Computed values

compound  space group  case  functional  remark  result  expt.
Sc2SbO2  I4/mmm  -  DFT-PBEsol  -  near-Fermi-level density of states (DOS, window half-width ≈ 0.2 eV) 0.117 states/eV per atom; Drude plasma energy ħω_p averaged over directions 5.092 eV; free-carrier plasma energy in the ab plane 6.227 eV; intraband plasma frequency ωp (E ∥ c) 0.501 eV; ρ0λ averaged over transport directions 22.03 10⁻¹⁶ Ω m²; product of resistivity and electron mean free path in the ab plane 14.73 10⁻¹⁶ Ω m²  -
MoAu5  Cmmm  -  DFT-PBEsol  not the ground state  near-Fermi-level density of states (DOS, window half-width ≈ 0.2 eV) 0.813 states/eV per atom; DOS spin polarization near EF -14.34 %; largest on-site spin moment 1.358 μ_B  -
HfZr2S2Se2Te2  Cm  +2.4% biaxial strain in the (001) plane, other dimensions held  rVV10  -  near-Fermi-level density of states (DOS, window half-width ≈ 0.2 eV) 0.133 states/eV per atom; ΔE vs. the undeformed cell 6.686 meV atom⁻¹; mean in-plane stress σ∥ (positive = tensile) 1.579 GPa  -
1T-VTe2  -  -4.5% biaxial strain in the (0001) plane, other dimensions held  HSE06+D3(BJ)  -  near-Fermi-level density of states (DOS, window half-width ≈ 0.2 eV) 0.368 states/eV per atom; DOS spin polarization near EF 49.12 %; largest on-site spin moment 1.759 μ_B; ΔE vs. the undeformed cell 40.99 meV atom⁻¹; mean in-plane stress σ∥ (positive = tensile) -7.072 GPa  -
Mo4Si2CN  P-3m1  -  DFT-r2SCAN  -  near-Fermi-level density of states (DOS, window half-width ≈ 0.2 eV) 0.797 states/eV per atom  -
Cd3SnSSe3  Cm  -  DFT (LDA)  -  near-Fermi-level density of states (DOS, window half-width ≈ 0.2 eV) 0.101 states/eV per atom  -
InAl3N2Sb2  R3m  -  r2SCAN+rVV10  -  near-Fermi-level density of states (DOS, window half-width ≈ 0.2 eV) 0.156 states/eV per atom  -
YRh2Zn3  P6/mmm  -  HISS  -  near-Fermi-level density of states (DOS, window half-width ≈ 0.2 eV) 0.388 states/eV per atom  -
ordered Sn0.3Si0.7  I-4m2  at 0.5 GPa  DFT-r2SCAN  -  near-Fermi-level density of states (DOS, window half-width ≈ 0.2 eV) 0.116 states/eV per atom  -
Mg2AlGeP  P21/m  -  PBEsol+D3(BJ)  -  near-Fermi-level density of states (DOS, window half-width ≈ 0.2 eV) 0.119 states/eV per atom  -
Ag3In  I4/mmm  (100) surface plane, 4.2 Å film  DFT (LDA)  doubtful  near-Fermi-level density of states (DOS, window half-width ≈ 0.2 eV) 0.304 states/eV per atom  -
Mo3SiC  Cmcm  on the lattice of Ta3SiC  r2SCAN-L  -  near-Fermi-level density of states (DOS, window half-width ≈ 0.2 eV) 0.776 states/eV per atom  -
Au6In3Sb2  P2_1/c  (010) surface plane, 11.3 Å film  DFT-HSE06  doubtful  near-Fermi-level density of states (DOS, window half-width ≈ 0.2 eV) 0.260 states/eV per atom  -
PbCd2SeTe2  I4/mmm  -  DFT (LDA)  -  near-Fermi-level density of states (DOS, window half-width ≈ 0.2 eV) 0.331 states/eV per atom  -
Ir5Pt  Cmmm  -1% biaxial strain in the (001) plane  HSE12s  -  near-Fermi-level density of states (DOS, window half-width ≈ 0.2 eV) 0.785 states/eV per atom; ΔE vs. the undeformed cell 5.976 meV atom⁻¹; mean in-plane stress σ∥ (positive = tensile) -6.979 GPa  -
ZrTi3Nb3  -  (001) film, about 15 Å thick (on the ordered crystal's own axes), with Sc for the outermost Zr  OFR2  -  near-Fermi-level density of states (DOS, window half-width ≈ 0.2 eV) 1.437 states/eV per atom  -
Rh2InSn  P4/mmm  -  BEEF-vdW  -  near-Fermi-level density of states (DOS, window half-width ≈ 0.2 eV) 0.601 states/eV per atom  -
Hf2MoCd  P4/mmm  on the lattice of Hf2MoIn  OFR2  -  near-Fermi-level density of states (DOS, window half-width ≈ 0.2 eV) 0.761 states/eV per atom; Fermi-surface average of vF 3.718 10⁵ m/s  -
Co3PtNi2  P3m1  -  DFT (LDA)  -  near-Fermi-level density of states (DOS, window half-width ≈ 0.2 eV) 1.137 states/eV per atom; DOS spin polarization near EF -69.61 %; largest on-site spin moment 1.760 μ_B  -
HfMo2  Fd-3m  -  rVV10+SOC  -  near-Fermi-level density of states (DOS, window half-width ≈ 0.2 eV) 0.546 states/eV per atom  -
TiMoAs2  Pmc21  +2% uniaxial strain along [001]  TPSS  -  near-Fermi-level density of states (DOS, window half-width ≈ 0.2 eV) 0.462 states/eV per atom  -
PtCuAl2  Cmme  -  N12  -  near-Fermi-level density of states (DOS, window half-width ≈ 0.2 eV) 0.213 states/eV per atom  -
ordered Ba0.75Sr0.25  Cmmm  -  r2SCAN+SOC  -  near-Fermi-level density of states (DOS, window half-width ≈ 0.2 eV) 1.238 states/eV per atom  -
Y2P  P4/nmm  -  DFT-PBEsol  -  near-Fermi-level density of states (DOS, window half-width ≈ 0.2 eV) 0.725 states/eV per atom; Voigt–Reuss–Hill shear modulus 53.79 GPa; VRH Young's modulus 131.6 GPa; single-crystal elastic constant C11 136.6 GPa; single-crystal elastic constant C12 48.28 GPa; single-crystal elastic constant C13 38.91 GPa  -
LaBiCu2O2Te2  P4mm  -  vdW-DF-cx  -  near-Fermi-level density of states (DOS, window half-width ≈ 0.2 eV) 0.106 states/eV per atom  -
Mn3Si  Pm-3n  at 8 GPa  DFT-r2SCAN  -  near-Fermi-level density of states (DOS, window half-width ≈ 0.2 eV) 0.985 states/eV per atom; DOS spin polarization near EF 63.30 %; largest on-site spin moment 1.650 μ_B  Mn3Si (DO3, Fm-3m) at ambient pressure: ordered moment = 1.72 μB (for Mn, B site)
SrCuIn2Sn  I4mm  on the lattice of SrAgIn2Sn  r2SCAN-L  -  near-Fermi-level density of states (DOS, window half-width ≈ 0.2 eV) 0.224 states/eV per atom  -
RuNiCoGa  F-43m  -  DFT-PBEsol  -  near-Fermi-level density of states (DOS, window half-width ≈ 0.2 eV) 1.018 states/eV per atom; Fermi-surface average of vF 1.949 10⁵ m/s; DOS spin polarization near EF 15.37 %; largest on-site spin moment 1.114 μ_B  -
AgPdSn  Cm  on the lattice of AgInSn  DFT-PBEsol  -  near-Fermi-level density of states (DOS, window half-width ≈ 0.2 eV) 0.493 states/eV per atom; Fermi-surface average of vF 5.924 10⁵ m/s; Drude plasma energy ħω_p averaged over directions 5.202 eV; ρ0λ averaged over transport directions 13.60 10⁻¹⁶ Ω m²  -
ScIrGa2  Cmcm  +3% uniaxial strain along [010]  DFT (LDA)  -  near-Fermi-level density of states (DOS, window half-width ≈ 0.2 eV) 0.603 states/eV per atom; ΔE vs. the undeformed cell 6.510 meV atom⁻¹; σ_uniaxial (tensile > 0) 4.388 GPa  -
NbVN2  Imm2  -  HSE12s  -  near-Fermi-level density of states (DOS, window half-width ≈ 0.2 eV) 0.046 states/eV per atom  -
Mg2CoCuO6  R3  -  DFT-r2SCAN  -  near-Fermi-level density of states (DOS, window half-width ≈ 0.2 eV) 0.389 states/eV per atom; DOS spin polarization near EF -83.45 %; largest on-site spin moment 1.372 μ_B  -